Calculated properties

HfScN (P3m1) by PET-MAD-S 1.6 (machine-learned potential) => volume of the conventional unit cell (Z = 1) 46.62 Å³
FeAg$_{2}$CsF$_{6}$ (F$\bar{4}$3m) by r2SCAN+U => volume of the conventional unit cell 645.6 Å³, number of formula units Z 4
CaMn$_{2}$P$_{4}$O$_{14}$ (P1) by r2SCAN+U => volume of the conventional unit cell 300.3 Å³, number of formula units Z 1
Bi$_{2}$CuMgSr (P3m1) by LAK => volume of the conventional unit cell (Z = 1) 156.5 Å³
BiLaLi$_{2}$Te$_{4}$ (P2/m) by PET-MAD-S 1.6 (machine-learned potential) => volume of the conventional unit cell (Z = 1) 244.7 Å³
Sc$_{8}$Si$_{4}$Te$_{3}$Se (R$\bar{3}$m) by r²SCAN => volume of the conventional unit cell (hexagonal axes) 1083 Å³, number of formula units Z 3, volume per atom 22.57 Å³
CuMg14CoO16 (Pmmm) by r2SCAN+U => volume of the conventional unit cell (32 atoms) 298.2 Å³
BiTi$_{2}$Hf$_{2}$Sb (I4mm) by r²SCAN => volume of the conventional unit cell 248.3 Å³, number of atoms in the cell 12
Pt$_{4}$Ca$_{3}$Si$_{2}$ (C2/m) by r²SCAN => volume of the conventional unit cell 357.8 Å³, number of atoms in the cell 18
LaSrSi$_{4}$ (I$\bar{4}$m2) by r²SCAN => volume of the conventional unit cell (Z = 2) 268.6 Å³
Bi$_{2}$YSe$_{4}$ (R$\bar{3}$m) by r2SCAN+D4 => volume of the conventional unit cell (hexagonal axes, 21 atoms) 617.8 Å³
Ag$_{6}$La$_{5}$Ca (Cmmm) by r²SCAN => volume of the conventional unit cell 656.2 Å³, number of formula units Z 2
AlTaO4 (Cmmm) by PBEsol => volume of the conventional unit cell 124.2 Å³, number of atoms in the cell 12
alpha-Sn (Fd-3m) by r2SCAN+rVV10 => volume of the conventional unit cell 279.3 Å³, number of atoms in the cell 8
Cr$_{2}$HfB$_{2}$ (I4/mmm) by r²SCAN => volume of the conventional unit cell 106.5 Å³, number of formula units Z 2, volume per atom 10.65 Å³
SnHgSe (Cmme) by rVV10 => volume of the conventional unit cell (Z = 4) 342.7 Å³, volume per atom 28.56 Å³
Sn$_{2}$Na$_{5}$ (R$\bar{3}$m) by SevenNet-0 (machine-learned potential) => volume of the conventional unit cell (hexagonal axes, Z = 3) 583.5 Å³, volume per atom 27.78 Å³
ordered Mg$_{0.5}$Zn$_{0.5}$Se (P3m1) by PBE => volume of the conventional unit cell (4 atoms) 101.1 Å³
Zr$_{2}$CAs (R3m) by rVV10 => volume of the conventional unit cell (hexagonal axes) 203.3 Å³, number of formula units Z 3
MnEr$_{2}$Si$_{2}$ (C2/m) by PBE => volume of the conventional unit cell 382.6 Å³, number of formula units Z 4
Zn$_{2}$Sn$_{3}$MgO$_{6}$ (P3m1) by SevenNet-0 (machine-learned potential) => volume of the conventional unit cell (Z = 1) 196.7 Å³
CoPdSi (P$\bar{6}$2m) by PET-OMat-S (machine-learned potential) => volume of the conventional unit cell 114.1 Å³, number of formula units Z 3, volume per atom 12.68 Å³
NbWSi4 (Amm2) by PBE => volume of the conventional unit cell (Z = 2) 173.8 Å³
AlMg$_{3}$N$_{3}$ (R3m) by r2SCANh => volume of the conventional unit cell (hexagonal axes, 21 atoms) 245.9 Å³, volume per atom 11.71 Å³